Calculated properties

Pb2SSe [No. 12] / r2SCAN / unit-cell volume (16 atoms) 448.7 Å³ / volume per atom 28.04 Å³